{"formula": "InTe", "sg": "C2/m", "xc": "r2SCAN+rVV10 shifted to the HSE06 gap", "calculated absorption edge offset above Eg [eV]": 0.38, "direct absorption onset at α = 10 μm⁻¹ [eV]": 1.95, "optical absorption coefficient for vertical transitions at a wavelength of 589 nm [per μm]": 14, "ideal solar cell efficiency for a 0.5 μm thick absorber with direct absorption only [%]": 15.4}
{"formula": "Ca2Mg2Bi3", "sg": "C2/m", "xc": "r2SCAN+rVV10 shifted to the HSE06 gap", "calculated absorption edge offset above Eg [eV]": 0.29, "direct absorption onset at α = 10 μm⁻¹ [eV]": 1.48, "optical absorption coefficient for vertical transitions at a wavelength of 589 nm [per μm]": 18, "ideal solar cell efficiency for a 0.5 μm thick absorber with direct absorption only [%]": 13.2}
{"formula": "RbCr2PaO8", "sg": "C2/m", "xc": "r2SCAN shifted to the HSE06 gap", "calculated absorption edge offset above Eg [eV]": 0.34, "direct absorption onset at α = 10 μm⁻¹ [eV]": 2.37, "optical absorption coefficient for vertical transitions at a wavelength of 589 nm [per μm]": 0.00, "ideal solar cell efficiency for a 0.5 μm thick absorber with direct absorption only [%]": 10.7}
{"formula": "RaPb3Se4", "sg": "Cmmm", "xc": "r2SCAN shifted to the HSE06 gap + SOC", "calculated absorption edge offset above Eg [eV]": 0.24, "direct absorption onset at α = 10 μm⁻¹ [eV]": 1.59, "optical absorption coefficient for vertical transitions at a wavelength of 589 nm [per μm]": 28, "ideal solar cell efficiency for a 0.5 μm thick absorber with direct absorption only [%]": 16.0}
{"formula": "ZnCrPuO6", "sg": "P-31c", "xc": "r2SCAN shifted to the HSE06 gap", "calculated absorption edge offset above Eg [eV]": 0.05, "direct absorption onset at α = 10 μm⁻¹ [eV]": 1.82, "optical absorption coefficient for vertical transitions at a wavelength of 589 nm [per μm]": 24, "ideal solar cell efficiency for a 0.5 μm thick absorber with direct absorption only [%]": 26.2}
{"formula": "AgZnNi2F8", "sg": "C2/m", "xc": "r2SCAN+U shifted to the HSE06 gap", "calculated absorption edge offset above Eg [eV]": 0.08, "optical absorption coefficient for vertical transitions at a wavelength of 589 nm [per μm]": 0.00, "ideal solar cell efficiency for a 0.5 μm thick absorber with direct absorption only [%]": 13.4}
{"formula": "Ca4SbTe2I", "sg": "I4/mmm", "xc": "r2SCAN+rVV10 shifted to the HSE06 gap", "calculated absorption edge offset above Eg [eV]": 0.20, "direct absorption onset at α = 10 μm⁻¹ [eV]": 2.66, "optical absorption coefficient for vertical transitions at a wavelength of 589 nm [per μm]": 2.3, "ideal solar cell efficiency for a 0.5 μm thick absorber with direct absorption only [%]": 20.1}
{"formula": "Rb2TeI2Br4", "sg": "I4/m", "xc": "r2SCAN+rVV10 shifted to the HSE06 gap", "calculated absorption edge offset above Eg [eV]": 0.42, "direct absorption onset at α = 10 μm⁻¹ [eV]": 2.70, "optical absorption coefficient for vertical transitions at a wavelength of 589 nm [per μm]": 0.00, "ideal solar cell efficiency for a 0.5 μm thick absorber with direct absorption only [%]": 8.1}